Simulation summary

[PET-OMat-S (machine-learned potential)] Ca-La-Al compound Ca₃LaAl₈ in R3m, neutral vacancy on the calcium sublattice (V_Ca) (next to 12 Al, 1 Ca and 3 La), 48-atom supercell, elemental reference states: formation energy = 1.9 eV